Na₃La₂PaSe₆ (C2/m) by r²SCAN+rVV10 => energy above hull 29 meV/atom, cohesive energy 4.73 eV/atom, states at Fermi level 0.47 per eV per atom, unenhanced Sommerfeld coefficient 13.2 mJ/(mol K²), density 5.33 g/cm³, formation energy with spin-orbit coupling -1.818 eV/atom
Ti₄CoCu (P4/mmm) by PBEsol+DMFT => electronic heat capacity coefficient γ 13.488 mJ/(mol K²)
Sr₂CuAg₂ (C2/m) by r2SCAN => energy above hull 41 meV/atom, cohesive energy 2.84 eV/atom, states at Fermi level 0.48 per eV per atom, unenhanced Sommerfeld coefficient 5.70 mJ/(mol K²), density 5.53 g/cm³
ZrAgZn (P6₃/mmc) by r2SCAN => energy above hull 41 meV/atom, cohesive energy 3.53 eV/atom, states at Fermi level 0.46 per eV per atom, unenhanced Sommerfeld coefficient 3.27 mJ/(mol K²), density 8.31 g/cm³